Calculated properties

r2SCAN+rVV10 predicts that C12H12N2O2 (P2_1/c, #14) has an energy separation between the two highest valence bands of 0.00 eV.